[r2SCAN, harmonic] half-Heusler MgPtSb: ratio of the lowest phonon gap's upper edge to its lower (1 if there is no gap) by r2SCAN = 1.07, zero-point energy by r2SCAN = 28.3 meV per atom, vibrational entropy at 298 K by r2SCAN = 109.5 J/(mol K)
[r2SCAN, harmonic] RbSc(SeO3)2 [No. 186]: ratio of the lowest phonon gap's upper edge to its lower (1 if there is no gap) by r2SCAN = 1.05, zero-point energy by r2SCAN = 61.8 meV per atom, vibrational entropy at 298 K by r2SCAN = 249 J/(mol K)
[r2SCAN+rVV10, harmonic] RaAg2GeS4 [No. 23], element: Ge: ratio of the lowest phonon gap's upper edge to its lower (1 if there is no gap) by r2SCAN = 1.28, zero-point energy by r2SCAN = 31.7 meV per atom, vibrational entropy at 298 K by r2SCAN = 305.6 J/(mol K), mean frequency of Ge's vibrations by r2SCAN = 210 cm⁻¹, mean force constant of Ge by r2SCAN = 259 N/m, root-mean-square displacement of Ge along one axis at 0 K by r2SCAN = 0.0419 Å
[r2SCAN+rVV10, harmonic] Cd2ZnTe2Se [No. 36]: ratio of the lowest phonon gap's upper edge to its lower (1 if there is no gap) by r2SCAN = 1, zero-point energy by r2SCAN = 21.8 meV per atom, vibrational entropy at 298 K by r2SCAN = 263.4 J/(mol K)
[r2SCAN, harmonic] Hf5Zr4 [No. 193]: ratio of the lowest phonon gap's upper edge to its lower (1 if there is no gap) by r2SCAN = 1, zero-point energy by r2SCAN = 22.5 meV per atom, vibrational entropy at 298 K by r2SCAN = 363.6 J/(mol K)
[r2SCAN, harmonic] FeCoB2 [Pmc21]: ratio of the lowest phonon gap's upper edge to its lower (1 if there is no gap) by r2SCAN = 1.37, zero-point energy by r2SCAN = 76.6 meV per atom, vibrational entropy at 298 K by r2SCAN = 60.8 J/(mol K), harmonic heat capacity per volume at 298 K by r2SCAN = 3.8 MJ/(m³·K)
[r2SCAN, harmonic] OsSi2P4 [No. 7]: ratio of the lowest phonon gap's upper edge to its lower (1 if there is no gap) by r2SCAN = 1.03, zero-point energy by r2SCAN = 61.6 meV per atom, vibrational entropy at 298 K by r2SCAN = 130.2 J/(mol K)
[r2SCAN, harmonic] Be10O7N2 [No. 156]: ratio of the lowest phonon gap's upper edge to its lower (1 if there is no gap) by r2SCAN = 1, zero-point energy by r2SCAN = 117.2 meV per atom, vibrational entropy at 298 K by r2SCAN = 129 J/(mol K)
[r2SCAN, harmonic] Rb2HfSi3O9 [No. 176]: ratio of the lowest phonon gap's upper edge to its lower (1 if there is no gap) by r2SCAN = 1.06, zero-point energy by r2SCAN = 81.3 meV per atom, vibrational entropy at 298 K by r2SCAN = 309 J/(mol K)
[r2SCAN, harmonic] Ta2CoB2 [No. 127]: ratio of the lowest phonon gap's upper edge to its lower (1 if there is no gap) by r2SCAN = 1.77, zero-point energy by r2SCAN = 63.0 meV per atom, vibrational entropy at 298 K by r2SCAN = 105.0 J/(mol K)
[r2SCAN, harmonic] GdAuTe2 [No. 113]: ratio of the lowest phonon gap's upper edge to its lower (1 if there is no gap) by r2SCAN = 1.15, zero-point energy by r2SCAN = 15.8 meV per atom, vibrational entropy at 298 K by r2SCAN = 209.2 J/(mol K)
[r2SCAN+rVV10, harmonic] TlGaO2(OH)2 [No. 8]: ratio of the lowest phonon gap's upper edge to its lower (1 if there is no gap) by r2SCAN = 1.65, zero-point energy by r2SCAN = 118.4 meV per atom, vibrational entropy at 298 K by r2SCAN = 133.6 J/(mol K)
[r2SCAN, harmonic] tantalum borate (TaBO4) [No. 141]: ratio of the lowest phonon gap's upper edge to its lower (1 if there is no gap) by r2SCAN = 1.04, zero-point energy by r2SCAN = 101.3 meV per atom, vibrational entropy at 298 K by r2SCAN = 70.2 J/(mol K)
[r2SCAN, harmonic] Th3CO4 [No. 166]: ratio of the lowest phonon gap's upper edge to its lower (1 if there is no gap) by r2SCAN = 1.04, zero-point energy by r2SCAN = 51.7 meV per atom, vibrational entropy at 298 K by r2SCAN = 196.0 J/(mol K)
[r2SCAN+rVV10, harmonic] AgScS2 [No. 160], element: Ag: ratio of the lowest phonon gap's upper edge to its lower (1 if there is no gap) by r2SCAN = 1, zero-point energy by r2SCAN = 35.4 meV per atom, vibrational entropy at 298 K by r2SCAN = 139.6 J/(mol K), mean frequency of Ag's vibrations by r2SCAN = 61 cm⁻¹, mean force constant of Ag by r2SCAN = 46 N/m, root-mean-square displacement of Ag along one axis at 0 K by r2SCAN = 0.0664 Å
[r2SCAN, harmonic] PrNiC2 [Amm2], element: Ni: ratio of the lowest phonon gap's upper edge to its lower (1 if there is no gap) by r2SCAN = 1.02, zero-point energy by r2SCAN = 69.3 meV per atom, vibrational entropy at 298 K by r2SCAN = 87.2 J/(mol K), mean frequency of Ni's vibrations by r2SCAN = 218 cm⁻¹, mean force constant of Ni by r2SCAN = 196 N/m, root-mean-square displacement of Ni along one axis at 0 K by r2SCAN = 0.0392 Å
[r2SCAN, harmonic] Sc3AlC4 [No. 71]: ratio of the lowest phonon gap's upper edge to its lower (1 if there is no gap) by r2SCAN = 1.02, zero-point energy by r2SCAN = 78.0 meV per atom, vibrational entropy at 298 K by r2SCAN = 116.0 J/(mol K)
[r2SCAN, harmonic] SrRh4Si3 [No. 11]: ratio of the lowest phonon gap's upper edge to its lower (1 if there is no gap) by r2SCAN = 1.07, zero-point energy by r2SCAN = 39.4 meV per atom, vibrational entropy at 298 K by r2SCAN = 226.4 J/(mol K)
[r2SCAN, harmonic] ZrNbAl6 [No. 123]: ratio of the lowest phonon gap's upper edge to its lower (1 if there is no gap) by r2SCAN = 1, zero-point energy by r2SCAN = 46.5 meV per atom, vibrational entropy at 298 K by r2SCAN = 185.6 J/(mol K)
[r2SCAN, harmonic] Hf2Ti3GeO12 [No. 2]: ratio of the lowest phonon gap's upper edge to its lower (1 if there is no gap) by r2SCAN = 1, zero-point energy by r2SCAN = 74.0 meV per atom, vibrational entropy at 298 K by r2SCAN = 299 J/(mol K)
[r2SCAN, harmonic] ZrTiO4 [P2/c]: ratio of the lowest phonon gap's upper edge to its lower (1 if there is no gap) by r2SCAN = 1, zero-point energy by r2SCAN = 69.4 meV per atom, vibrational entropy at 298 K by r2SCAN = 108.0 J/(mol K); vs measured: ZrTiO4 (Pbcn): standard entropy 116.7 J/(mol K) (298 K)
[r2SCAN+rVV10, harmonic] strontium hydroxychloride (Sr(OH)Cl) [No. 186]: ratio of the lowest phonon gap's upper edge to its lower (1 if there is no gap) by r2SCAN = 1.12, zero-point energy by r2SCAN = 103.5 meV per atom, vibrational entropy at 298 K by r2SCAN = 101.2 J/(mol K)